Calculated properties

[PBEsol with ACBN0's U's] AgVTeO6 (space group P-31c): site-averaged ACBN0 Hubbard correction U for the p manifold of the anion with the highest electronegativity = 7.0 eV